First-principles data

According to r²SCAN, gallium arsenate (C222₁) has a rms displacement along one axis at 298 K (Ga) of 0.103 Å, a rms displacement along one axis at 298 K (As) of 0.098 Å and a rms displacement along one axis at 298 K (O) of 0.129 Å.
At the r²SCAN level, TaInS₂ (P6̄m2) shows a rms displacement along one axis at 298 K (In) of 0.170 Å, a rms displacement along one axis at 298 K (Ta) of 0.068 Å and a rms displacement along one axis at 298 K (S) of 0.076 Å.
According to r2SCAN+rVV10, Sr₆Te₅Se (C2/m) has a rms displacement along one axis at 298 K (Sr) of 0.109 Å, a rms displacement along one axis at 298 K (Te) of 0.104 Å and a rms displacement along one axis at 298 K (Se) of 0.106 Å.
According to r²SCAN, CaPtO3 (Pnma) has a rms displacement along one axis at 298 K (Ca) of 0.077 Å, a rms displacement along one axis at 298 K (Pt) of 0.051 Å and a rms displacement along one axis at 298 K (O) of 0.084 Å.
At the r²SCAN level, PaCe₂Sr₃N₆ (C2/m) shows a rms displacement along one axis at 298 K (Sr) of 0.081 Å, a rms displacement along one axis at 298 K (Ce) of 0.067 Å, a rms displacement along one axis at 298 K (Pa) of 0.056 Å and a rms displacement along one axis at 298 K (N) of 0.089 Å.
At the r²SCAN level, PtMgSr₃O₆ (R3̄c) shows a rms displacement along one axis at 298 K (Sr) of 0.074 Å, a rms displacement along one axis at 298 K (Mg) of 0.076 Å, a rms displacement along one axis at 298 K (Pt) of 0.053 Å and a rms displacement along one axis at 298 K (O) of 0.082 Å.
At the r²SCAN level, PdZnSrF₆ (P312) shows a rms displacement along one axis at 298 K (Sr) of 0.100 Å, a rms displacement along one axis at 298 K (Zn) of 0.104 Å, a rms displacement along one axis at 298 K (Pd) of 0.099 Å and a rms displacement along one axis at 298 K (F) of 0.137 Å.
According to r2SCAN+rVV10, ThAgTlSe₃ (Cmcm) has a rms displacement along one axis at 298 K (Tl) of 0.198 Å, a rms displacement along one axis at 298 K (Ag) of 0.140 Å, a rms displacement along one axis at 298 K (Th) of 0.097 Å and a rms displacement along one axis at 298 K (Se) of 0.111 Å.
According to r2SCAN+rVV10, VWSe2S2 (P-6m2) has a rms displacement along one axis at 298 K (V) of 0.080 Å, a rms displacement along one axis at 298 K (W) of 0.065 Å, a rms displacement along one axis at 298 K (Se) of 0.084 Å and a rms displacement along one axis at 298 K (S) of 0.076 Å.
According to r2SCAN+rVV10, IrSbSe₄ (C2/m) has a rms displacement along one axis at 298 K (Ir) of 0.074 Å, a rms displacement along one axis at 298 K (Sb) of 0.088 Å and a rms displacement along one axis at 298 K (Se) of 0.087 Å.
According to r²SCAN, Ca₅Si₂N₆ (C2/m) has a rms displacement along one axis at 298 K (Ca) of 0.096 Å, a rms displacement along one axis at 298 K (Si) of 0.067 Å and a rms displacement along one axis at 298 K (N) of 0.084 Å.
At the r²SCAN level, Ca2AlTaO6 (P21/c) shows a rms displacement along one axis at 298 K (Ca) of 0.080 Å, a rms displacement along one axis at 298 K (Al) of 0.058 Å, a rms displacement along one axis at 298 K (Ta) of 0.051 Å and a rms displacement along one axis at 298 K (O) of 0.074 Å.
At the r2SCAN+U level, epsilon-FeO(OH) (Pmn21) shows a rms displacement along one axis at 298 K (Fe) of 0.064 Å, a rms displacement along one axis at 298 K (O) of 0.072 Å and a rms displacement along one axis at 298 K (H) of 0.128 Å.
According to r²SCAN, HgP₂ (Pna2₁) has a rms displacement along one axis at 298 K (Hg) of 0.130 Å and a rms displacement along one axis at 298 K (P) of 0.093 Å.
At the r²SCAN level, HgAl2S4 (I-4) shows a rms displacement along one axis at 298 K (Hg) of 0.140 Å, a rms displacement along one axis at 298 K (Al) of 0.102 Å and a rms displacement along one axis at 298 K (S) of 0.107 Å.
According to r²SCAN, MgB₂C₂ (Pnnm) has a rms displacement along one axis at 298 K (Mg) of 0.078 Å, a rms displacement along one axis at 298 K (B) of 0.061 Å and a rms displacement along one axis at 298 K (C) of 0.062 Å.
At the r2SCAN+U level, nickel metaphosphate (C2/c) shows a rms displacement along one axis at 298 K (Ni) of 0.070 Å, a rms displacement along one axis at 298 K (P) of 0.065 Å and a rms displacement along one axis at 298 K (O) of 0.088 Å.
According to r²SCAN, Ni₈Co (I4/mmm) has a rms displacement along one axis at 298 K (Co) of 0.063 Å and a rms displacement along one axis at 298 K (Ni) of 0.063 Å.
According to r²SCAN, Ni₄ZrP₂ (P4₂/mnm) has a rms displacement along one axis at 298 K (Zr) of 0.065 Å, a rms displacement along one axis at 298 K (Ni) of 0.070 Å and a rms displacement along one axis at 298 K (P) of 0.065 Å.
At the r²SCAN level, InNiTb (P6̄2m) shows a rms displacement along one axis at 298 K (Tb) of 0.091 Å, a rms displacement along one axis at 298 K (Ni) of 0.099 Å and a rms displacement along one axis at 298 K (In) of 0.090 Å.
At the r²SCAN level, skutterudite Ru₄BaSb₁₂ shows a rms displacement along one axis at 298 K (Ba) of 0.097 Å, a rms displacement along one axis at 298 K (Ru) of 0.066 Å and a rms displacement along one axis at 298 K (Sb) of 0.076 Å.
At the r²SCAN level, IrSnSrO₆ (P3̄1c) shows a rms displacement along one axis at 298 K (Sr) of 0.091 Å, a rms displacement along one axis at 298 K (Sn) of 0.076 Å, a rms displacement along one axis at 298 K (Ir) of 0.070 Å and a rms displacement along one axis at 298 K (O) of 0.094 Å.
According to r²SCAN, CuGeAsS (R3m) has a rms displacement along one axis at 298 K (Cu) of 0.118 Å, a rms displacement along one axis at 298 K (Ge) of 0.092 Å, a rms displacement along one axis at 298 K (As) of 0.091 Å and a rms displacement along one axis at 298 K (S) of 0.098 Å.
At the r²SCAN level, ZrIn3 (I4/mmm) shows a rms displacement along one axis at 298 K (Zr) of 0.075 Å and a rms displacement along one axis at 298 K (In) of 0.092 Å.
At the r²SCAN level, InF₂ (C2/m) shows a rms displacement along one axis at 298 K (In) of 0.119 Å and a rms displacement along one axis at 298 K (F) of 0.128 Å.
According to r²SCAN, Cd₂OTe (I4̄2d) has a rms displacement along one axis at 298 K (Cd) of 0.132 Å, a rms displacement along one axis at 298 K (O) of 0.107 Å and a rms displacement along one axis at 298 K (Te) of 0.123 Å.
At the r²SCAN level, Ga₁₂FeU₄ (Im3̄m) shows a rms displacement along one axis at 298 K (U) of 0.065 Å, a rms displacement along one axis at 298 K (Fe) of 0.081 Å and a rms displacement along one axis at 298 K (Ga) of 0.085 Å.
At the r²SCAN level, La3BeScS7 (P63) shows a rms displacement along one axis at 298 K (La) of 0.096 Å, a rms displacement along one axis at 298 K (Be) of 0.103 Å, a rms displacement along one axis at 298 K (Sc) of 0.086 Å and a rms displacement along one axis at 298 K (S) of 0.094 Å.
At the r²SCAN level, Nb4Co2N (Fd-3m) shows a rms displacement along one axis at 298 K (Nb) of 0.060 Å, a rms displacement along one axis at 298 K (Co) of 0.075 Å and a rms displacement along one axis at 298 K (N) of 0.063 Å.
At the r2SCAN+U level, FeLuBa₂O₆ (Fm3̄m) shows a rms displacement along one axis at 298 K (Ba) of 0.072 Å, a rms displacement along one axis at 298 K (Lu) of 0.058 Å, a rms displacement along one axis at 298 K (Fe) of 0.052 Å and a rms displacement along one axis at 298 K (O) of 0.081 Å.
At the r²SCAN level, BeZnS₂ (Cm) shows a rms displacement along one axis at 298 K (Zn) of 0.093 Å, a rms displacement along one axis at 298 K (Be) of 0.092 Å and a rms displacement along one axis at 298 K (S) of 0.079 Å.
At the r2SCAN+rVV10 level, TmTlS₂ (R3̄m) shows a rms displacement along one axis at 298 K (Tl) of 0.148 Å, a rms displacement along one axis at 298 K (Tm) of 0.086 Å and a rms displacement along one axis at 298 K (S) of 0.092 Å.